DFT results

Compound, Symmetry, Theory, Result
AgAuSe, C2/m, r²SCAN, unit cell volume (12 atoms) 276.5 Å³
As2 B1 Ga2 N1, Cm, r²SCAN, unit-cell volume 188.6 Å³; number of atoms in the cell 12
C6H5NO2, P-1, rVV10, cell volume 261.0 Å³; number of atoms in the cell 28
As1 Cu6 Sb1 Se8, Amm2, r²SCAN, unit cell volume 714.2 Å³; number of formula units Z 2
I2 O8 Rb1 V1, P-1, PBE+U, conventional cell volume 423.1 Å³; number of formula units Z 2; volume per atom 17.63 Å³
O1 Pb1 Se1, P213, PBE, conventional cell volume (Z = 4) 248.7 Å³; volume per atom 20.72 Å³
Sr2CoWO6, P21/c, r2SCANh, volume of the conventional unit cell 247.0 Å³; number of formula units Z 2; volume per atom 12.35 Å³
Ge1 Mg1 Ni4, P-6m2, PBEsol, volume of the unit cell (Z = 1) 70.41 Å³; volume per atom 11.73 Å³
La1 Si1 Zn1, Pmmm, PBEsol, cell volume V 129.6 Å³; number of atoms in the cell 6; volume per atom 21.59 Å³
Cu1 O1 Sc2, R3m, PBEsol, unit cell volume (hexagonal axes) 170.3 Å³; number of formula units Z 3
Cr1 Ge1 K1 O4, P213, PBE+U, volume of the conventional unit cell (28 atoms) 528.9 Å³
Ge1 Ir4 Si3, Pm, PET-OMat-S (machine-learned potential), unit cell volume (8 atoms) 119.5 Å³; volume per atom 14.93 Å³
CaAg5, F-43m, PBEsol, unit cell volume (Z = 4) 461.7 Å³
Ca4 K6 Mn10 Sb7 Sn3, P4mm, r²SCAN, unit-cell volume (Z = 1) 829.2 Å³
sodium lanthanum titanate, I-42m, PBE, unit cell volume 235.3 Å³; number of formula units Z 2
chalcopyrite AgGaS2, I-42d, BEEF-vdW, volume of the conventional unit cell (Z = 4) 362.0 Å³; volume per atom 22.63 Å³
Br6 Ga1 In1, C2, r2SCAN+D3(BJ), conventional cell volume 473.3 Å³; number of formula units Z 2; volume per atom 29.58 Å³
RbKCaH4, I4mm, rev-vdW-DF2, conventional cell volume 281.3 Å³; number of formula units Z 2; volume per atom 20.09 Å³
C1 N1 Nb2 Ta2, P3m1, r2SCAN+SOC, volume of the conventional unit cell 82.32 Å³; number of formula units Z 1; volume per atom 13.72 Å³
As1 Ga5 Sb4, Cm, SOGGA, unit cell volume 539.3 Å³; number of formula units Z 2
Al2 N2 Zr3, R-3m, r²SCAN, "unit-cell volume (hexagonal axes, Z = 3) 326.1 Å³"
La2 Si1 Zn3, Fmmm, HISS, volume of the conventional unit cell (48 atoms) 1097 Å³; volume per atom 22.86 Å³
Co1 Ga5 Hf1, P4/mmm, r2SCAN+rVV10, volume of the unit cell 108.4 Å³; number of atoms in the cell 7; volume per atom 15.49 Å³
As1 Bi1 Mg2 Rb2, Imma, PBEsol, unit-cell volume (Z = 4) 766.3 Å³; volume per atom 31.93 Å³